With MACE-MPA-0 (machine-learned potential), we obtain for Pr2S2Te (I4/mmm, tetragonal) an elastic stiffness c11 of 76.91 GPa, an elastic stiffness c12 of 27.81 GPa, an elastic stiffness c13 of 18.74 GPa, an elastic stiffness c33 of 77.42 GPa and an elastic stiffness c44 of -20.72 GPa.

With PET-OMat-S (machine-learned potential), we obtain for AgZn5 (P4/mmm, tetragonal) an elastic stiffness c11 of 90.76 GPa, an elastic stiffness c12 of 54.13 GPa, an elastic stiffness c13 of 57.07 GPa, an elastic stiffness c33 of 75.55 GPa and an elastic stiffness c44 of -0.41 GPa.

With PET-MAD-S 1.6 (machine-learned potential), we obtain for CsCl-type InLa (Pm-3m) (on the lattice of MgLa) an elastic stiffness c11 of 31.38 GPa, an elastic stiffness c12 of 37.33 GPa and an elastic stiffness c44 of 24.79 GPa.

Calculations on Mg3ZrPt4 (Im-3m) with PET-OMat-S (machine-learned potential) yield an elastic stiffness c11 of 115.8 GPa, an elastic stiffness c12 of 128.4 GPa and an elastic stiffness c44 of 62.54 GPa.

Calculations on ZnAuLaAs2 (P3m1, trigonal) with HSE (remark: doubtful: the cell is unstable against strain in DFT) yield an elastic stiffness c11 of 140.8 GPa, an elastic stiffness c12 of 45.94 GPa, an elastic stiffness c13 of 39.47 GPa, an elastic stiffness c33 of 129.9 GPa and an elastic stiffness c44 of -18.06 GPa.